Computed values

r2SCAN with spin–orbit coupling predicts that Ag2In2SeS3 in C2 (remark: The undoped crystal's own electrons and holes change the coefficient by 10 μV/K or more up to 10¹⁹ per cm³ at 900 K, and the second set's often at heavier doping and lower temperature too. Those values hang on the gap, and on giving electrons and holes the same relaxation time. r2SCAN usually makes a gap too narrow. HSE06 gives these bands a gap of 1.36 eV) has a thermoelectric power of the undoped crystal at 600 K of -462 uV/K and a thermoelectric power of the undoped crystal at 900 K of -318 uV/K.
r2SCAN with spin–orbit coupling gives perovskite SrTaO2N in I4/mcm (remark: The undoped crystal's own electrons and holes change the coefficient by 10 μV/K or more up to 10¹⁸ per cm³ at 900 K, and the second set's often at heavier doping and lower temperature too. Those values hang on the gap, and on giving electrons and holes the same relaxation time. r2SCAN usually makes a gap too narrow. HSE06 gives these bands a gap of 1.94 eV) a thermoelectric power of the undoped crystal at 600 K of 94 uV/K and a thermoelectric power of the undoped crystal at 900 K of 25 uV/K.
r2SCAN with spin–orbit coupling gives beta-SiB3 a thermoelectric power of the undoped crystal at 900 K of -147 uV/K.
HSE06 with spin–orbit coupling predicts that SrPt3Al2 in #191 has a thermoelectric power of the undoped crystal at room temperature of 2 uV/K, a thermoelectric power of the undoped crystal at 600 K of 0 uV/K and a thermoelectric power of the undoped crystal at 900 K of -2 uV/K.
HSE06 with spin–orbit coupling gives marcasite-type FeP2 in #58 an intrinsic Seebeck coefficient along the a axis at 900 K of -241 uV/K, an intrinsic Seebeck coefficient along the b axis at 900 K of 844 uV/K and a Seebeck coefficient S_c of the undoped material at 900 K of -429 uV/K.
r2SCAN with spin–orbit coupling gives ScSnSe3 in #36 (remark: The undoped crystal's own electrons and holes change the coefficient by 10 μV/K or more up to 10²¹ per cm³ at 300 K, up to 10²¹ at 600 K and up to 10²¹ at 900 K, and the second set's often at heavier doping and lower temperature too. Those values, of which some even have their sign reversed, hang on the overlap, and on giving electrons and holes the same relaxation time. r2SCAN can close a real gap. HSE06 gives these bands no gap) an intrinsic Seebeck coefficient along the a axis at room temperature of 3 uV/K, an intrinsic Seebeck coefficient along the a axis at 600 K of 4 uV/K, an intrinsic Seebeck coefficient along the a axis at 900 K of 3 uV/K, an intrinsic Seebeck coefficient along the b axis at room temperature of 4 uV/K, an intrinsic Seebeck coefficient along the b axis at 600 K of 11 uV/K and an intrinsic Seebeck coefficient along the b axis at 900 K of 20 uV/K.
r2SCAN with spin–orbit coupling gives Ca2ZnBi2 in #36 (remark: The undoped crystal's own electrons and holes change the coefficient by 10 μV/K or more up to 10¹⁹ per cm³ at 300 K, up to 10²⁰ at 600 K and up to 10²⁰ at 900 K, and the second set's often at heavier doping and lower temperature too. Those values, of which some even have their sign reversed, hang on the overlap, and on giving electrons and holes the same relaxation time. r2SCAN can close a real gap. HSE06 gives these bands no gap) an intrinsic Seebeck coefficient along the a axis at room temperature of -51 uV/K, an intrinsic Seebeck coefficient along the a axis at 600 K of -75 uV/K, an intrinsic Seebeck coefficient along the a axis at 900 K of -86 uV/K, an intrinsic Seebeck coefficient along the b axis at room temperature of 25 uV/K, an intrinsic Seebeck coefficient along the b axis at 600 K of 53 uV/K and an intrinsic Seebeck coefficient along the b axis at 900 K of 70 uV/K.
r2SCAN with spin–orbit coupling predicts that CoP2 in #14 (remark: The undoped crystal's own electrons and holes change the coefficient by 10 μV/K or more up to 10¹⁹ per cm³ at 600 K and up to 10²⁰ at 900 K, and the second set's often at heavier doping and lower temperature too. Those values hang on the gap, and on giving electrons and holes the same relaxation time. r2SCAN usually makes a gap too narrow. HSE06 gives these bands a gap of 0.77 eV) has a Seebeck coefficient α without doping (third most conductive axis, T = 300 K) of 416 uV/K, a Seebeck coefficient α without doping (third most conductive axis, T = 600 K) of 259 uV/K and a Seebeck coefficient α without doping (third most conductive axis, T = 900 K) of 196 uV/K.
HSE06 hybrid DFT predicts that SmCuSn in P63mc has a thermoelectric power of the undoped crystal at room temperature of -13 uV/K, a thermoelectric power of the undoped crystal at 600 K of -22 uV/K and a thermoelectric power of the undoped crystal at 900 K of -27 uV/K.
HSE06 with spin–orbit coupling predicts that BaCdPF in P4/nmm has an intrinsic Seebeck coefficient along the a axis at 900 K of -339 uV/K and a Seebeck coefficient S_c of the undoped material at 900 K of -1075 uV/K.
HSE06 with spin–orbit coupling gives SrCaZnSb2 in Cmc21 a Seebeck coefficient S_c of the undoped material at room temperature of 542 uV/K, a Seebeck coefficient S_c of the undoped material at 600 K of 282 uV/K and a Seebeck coefficient S_c of the undoped material at 900 K of 194 uV/K.
r2SCAN with spin–orbit coupling gives SrMgGe in #62 (remark: The undoped crystal's own electrons and holes change the coefficient by 10 μV/K or more up to 10¹⁹ per cm³ at 600 K and up to 10²⁰ at 900 K, and the second set's often at heavier doping and lower temperature too. Those values, of which some even have their sign reversed, hang on the gap, and on giving electrons and holes the same relaxation time. r2SCAN usually makes a gap too narrow. HSE06 gives these bands a gap of 0.35 eV) an intrinsic Seebeck coefficient along the a axis at room temperature of 244 uV/K, an intrinsic Seebeck coefficient along the a axis at 600 K of 77 uV/K, an intrinsic Seebeck coefficient along the a axis at 900 K of 21 uV/K, an intrinsic Seebeck coefficient along the b axis at room temperature of -422 uV/K, an intrinsic Seebeck coefficient along the b axis at 600 K of -220 uV/K and an intrinsic Seebeck coefficient along the b axis at 900 K of -136 uV/K.
r2SCAN with spin–orbit coupling predicts that CsLaCdTe3 in #63 has an intrinsic Seebeck coefficient along the b axis at 900 K of 539 uV/K and a Seebeck coefficient S_c of the undoped material at 900 K of -304 uV/K.
HSE06 with spin–orbit coupling predicts that BaSrMgP2 in #36 has an intrinsic Seebeck coefficient along the a axis at 900 K of -400 uV/K, an intrinsic Seebeck coefficient along the b axis at 900 K of -285 uV/K and a Seebeck coefficient S_c of the undoped material at 900 K of -540 uV/K.
HSE06 with spin–orbit coupling gives Ca2GaGeN in #11 a Seebeck coefficient α without doping (third most conductive axis, T = 300 K) of 92 uV/K, a Seebeck coefficient α without doping (third most conductive axis, T = 600 K) of 6 uV/K and a Seebeck coefficient α without doping (third most conductive axis, T = 900 K) of -38 uV/K.
HSE06 with spin–orbit coupling predicts that alpha-BaZn2As2 in Pnma has an intrinsic Seebeck coefficient along the a axis at 600 K of 344 uV/K, an intrinsic Seebeck coefficient along the a axis at 900 K of 217 uV/K, an intrinsic Seebeck coefficient along the b axis at 600 K of -537 uV/K and an intrinsic Seebeck coefficient along the b axis at 900 K of -392 uV/K.
r2SCAN with spin–orbit coupling predicts that PdSi3P2 in #1 (remark: The undoped crystal's own electrons and holes change the coefficient by 10 μV/K or more up to 10¹⁸ per cm³ at 300 K, up to 10¹⁹ at 600 K and up to 10²⁰ at 900 K, and the second set's often at heavier doping and lower temperature too. Those values, of which some even have their sign reversed, hang on the gap, and on giving electrons and holes the same relaxation time. r2SCAN usually makes a gap too narrow. HSE06 gives these bands a gap of 0.35 eV) has a Seebeck coefficient α without doping (third most conductive axis, T = 300 K) of 143 uV/K, a Seebeck coefficient α without doping (third most conductive axis, T = 600 K) of 120 uV/K and a Seebeck coefficient α without doping (third most conductive axis, T = 900 K) of 7 uV/K.
HSE06 with spin–orbit coupling gives SrCa2SbN in #123 an intrinsic Seebeck coefficient along the a axis at 900 K of -14 uV/K, a Seebeck coefficient S_c of the undoped material at 600 K of -158 uV/K and a Seebeck coefficient S_c of the undoped material at 900 K of -124 uV/K.
r2SCAN with spin–orbit coupling gives Ag2HgGeSe3S in #8 (remark: The undoped crystal's own electrons and holes change the coefficient by 10 μV/K or more up to 10¹⁹ per cm³ at 600 K and up to 10²⁰ at 900 K, and the second set's often at heavier doping and lower temperature too. Those values, of which some even have their sign reversed, hang on the gap, and on giving electrons and holes the same relaxation time. r2SCAN usually makes a gap too narrow. HSE06 gives these bands a gap of 0.82 eV) a Seebeck coefficient α without doping (third most conductive axis, T = 300 K) of -451 uV/K, a Seebeck coefficient α without doping (third most conductive axis, T = 600 K) of -224 uV/K and a Seebeck coefficient α without doping (third most conductive axis, T = 900 K) of -157 uV/K.
r2SCAN with spin–orbit coupling gives filled skutterudite CeFe4P12 in Im-3 (remark: The undoped crystal's own electrons and holes change the coefficient by 10 μV/K or more up to 10¹⁹ per cm³ at 600 K and up to 10²⁰ at 900 K, and the second set's often at heavier doping and lower temperature too. Those values hang on the gap, and on giving electrons and holes the same relaxation time. r2SCAN usually makes a gap too narrow) a thermoelectric power of the undoped crystal at room temperature of 781 uV/K, a thermoelectric power of the undoped crystal at 600 K of 427 uV/K and a thermoelectric power of the undoped crystal at 900 K of 310 uV/K.
r2SCAN with spin–orbit coupling gives Sr2CaAsN in #74 (remark: The undoped crystal's own electrons and holes change the coefficient by 10 μV/K or more up to 10¹⁸ per cm³ at 900 K, and the second set's often at heavier doping and lower temperature too. Those values hang on the gap, and on giving electrons and holes the same relaxation time. r2SCAN usually makes a gap too narrow. HSE06 gives these bands a gap of 1.09 eV) an intrinsic Seebeck coefficient along the a axis at 600 K of -142 uV/K, an intrinsic Seebeck coefficient along the a axis at 900 K of -126 uV/K, an intrinsic Seebeck coefficient along the b axis at 600 K of -192 uV/K, an intrinsic Seebeck coefficient along the b axis at 900 K of -189 uV/K, a Seebeck coefficient S_c of the undoped material at 600 K of -314 uV/K and a Seebeck coefficient S_c of the undoped material at 900 K of -171 uV/K.
r2SCAN with spin–orbit coupling gives Cu2HgGeTe2Se2 in #5 (remark: The undoped crystal's own electrons and holes change the coefficient by 10 μV/K or more up to 10¹⁹ per cm³ at 300 K, up to 10²⁰ at 600 K and up to 10²⁰ at 900 K, and the second set's often at heavier doping and lower temperature too. Those values, of which some even have their sign reversed, hang on the overlap, and on giving electrons and holes the same relaxation time. r2SCAN can close a real gap. HSE06 gives these bands a gap of 0.34 eV) a Seebeck coefficient α without doping (third most conductive axis, T = 300 K) of -84 uV/K, a Seebeck coefficient α without doping (third most conductive axis, T = 600 K) of -72 uV/K and a Seebeck coefficient α without doping (third most conductive axis, T = 900 K) of -50 uV/K.
HSE06 with spin–orbit coupling gives Cu2ZnGeTe3S in #8 a thermoelectric power of the undoped crystal at room temperature of -101 uV/K, a thermoelectric power of the undoped crystal at 600 K of -82 uV/K and a thermoelectric power of the undoped crystal at 900 K of -67 uV/K.
r2SCAN with spin–orbit coupling predicts that CsPt2Se3 in #166 (remark: The undoped crystal's own electrons and holes change the coefficient by 10 μV/K or more up to 10¹⁹ per cm³ at 900 K, and the second set's often at heavier doping and lower temperature too. Those values, of which some even have their sign reversed, hang on the gap, and on giving electrons and holes the same relaxation time. r2SCAN usually makes a gap too narrow. HSE06 gives these bands a gap of 1.59 eV) has a thermoelectric power of the undoped crystal at 600 K of -660 uV/K and a thermoelectric power of the undoped crystal at 900 K of -486 uV/K.
HSE06 with spin–orbit coupling gives ZrRh3B in Pm-3m a thermoelectric power of the undoped crystal at room temperature of -11 uV/K, a thermoelectric power of the undoped crystal at 600 K of -12 uV/K and a thermoelectric power of the undoped crystal at 900 K of 0 uV/K.
HSE06 with spin–orbit coupling gives PtSe2 in #166 a thermoelectric power of the undoped crystal at 600 K of -326 uV/K and a thermoelectric power of the undoped crystal at 900 K of -247 uV/K.
HSE06 with spin–orbit coupling predicts that Ba2ZnAsN in #11 has a thermoelectric power of the undoped crystal at 900 K of 280 uV/K.
r2SCAN with spin–orbit coupling predicts that ZrP2Se6 in #146 has a thermoelectric power of the undoped crystal at 900 K of 44 uV/K.
r2SCAN with spin–orbit coupling predicts that AgCd2GaSe4 in #6 (remark: The undoped crystal's own electrons and holes change the coefficient by 10 μV/K or more up to 10²⁰ per cm³ at 300 K, up to 10²⁰ at 600 K and up to 10²⁰ at 900 K, and the second set's often at heavier doping and lower temperature too. Those values, of which some even have their sign reversed, hang on the gap, and on giving electrons and holes the same relaxation time. r2SCAN usually makes a gap too narrow. HSE06 gives these bands a gap of 0.02 eV) has a thermoelectric power of the undoped crystal at room temperature of 13 uV/K, a thermoelectric power of the undoped crystal at 600 K of -3 uV/K and a thermoelectric power of the undoped crystal at 900 K of -14 uV/K.
r2SCAN with spin–orbit coupling gives Zn2Ge2AsP3 in #5 a thermoelectric power of the undoped crystal at 900 K of -68 uV/K.
HSE06 with spin–orbit coupling gives AgCdGaTe3 in #8 a thermoelectric power of the undoped crystal at room temperature of -499 uV/K, a thermoelectric power of the undoped crystal at 600 K of -281 uV/K and a thermoelectric power of the undoped crystal at 900 K of -199 uV/K.
HSE06 with spin–orbit coupling predicts that 2H-MoS2 in #194 has a thermoelectric power of the undoped crystal at 900 K of -58 uV/K.